LDA gives Heusler TiRu2Al (space group Fm-3m) a unit cell volume (16 atoms) of 213.8 Å³.
PBEsol predicts that Al2FeLaO6 (space group P4/mmm) (remark: not the ground state) has a unit-cell volume of 100.9 Å³, a number of atoms in the cell of 10 and a volume per atom of 10.09 Å³.
r2SCAN gives Zn2CdMg2S5 (space group Cm) a unit-cell volume of 876.4 Å³, a number of formula units Z of 4 and a volume per atom of 21.91 Å³.
rev-vdW-DF2 gives Au2ClI (space group P4mm) a unit cell volume of 104.4 Å³ and a number of formula units Z of 1.